Calculated properties

compound	space group	system	theory	remark	result
orthorhombic Ga4NiDy	Cmcm	-	r2SCAN	-	shortest Ni–Ga distance 2.32 angstrom; Ga–Ga nearest-neighbor distance 2.58 angstrom; shortest Dy–Ga distance 2.88 angstrom
triclinic AuPb2I7	P-1	conduction electrons	r2SCAN with spin–orbit coupling	The undoped crystal's own electrons and holes change the coefficient by 10 μV/K or more up to 10¹⁹ per cm³ at 900 K, and the second set's often at heavier doping and lower temperature too. Those values hang on the gap, and on giving electrons and holes the same relaxation time. r2SCAN usually makes a gap too narrow. HSE06 gives these bands a gap of 1.29 eV	Seebeck coefficient (1e+18 cm⁻³ doping, 300 K) -636 μV/K; Seebeck coefficient (1e+19 cm⁻³ doping, 300 K) -438 μV/K; Seebeck coefficient (1e+20 cm⁻³ doping, 300 K) -244 μV/K; Seebeck coefficient (1e+21 cm⁻³ doping, 300 K) -65 μV/K
YZn3Co2	Cmmm	-	r2SCAN+rVV10	-	net magnetic moment μ 0.43 μB per atom
tetragonal Ir5NiMg2B2	P4/mbm	-	r2SCAN	-	bulk modulus B 243 GPa
w-AlN	-	Ti–Li complex (Ti_Al–Li_Al)	HSE06	-	trap level Et − Ev (+/0) 0.61 eV; trap depth Ec − Et (+/0) 4.99 eV; trap level Et − Ev (0/−) 1.33 eV; trap depth Ec − Et (0/−) 4.27 eV; trap level Et − Ev (−/2−) 4.58 eV; trap depth Ec − Et (−/2−) 1.02 eV
rhombohedral AuPt2B	R-3m	-	r2SCAN	-	width of the hyperbolic region 0.38 eV; mean imaginary part of the interband dielectric function from 800 to 2500 nm 21
tetragonal Ru6TiScB	P42/mmc	-	SevenNet-0 (machine-learned potential)	-	enthalpy of formation -0.33 eV per atom
cubic CoZrLiSi	F-43m	-	PBEsol	-	static relative permittivity 34.2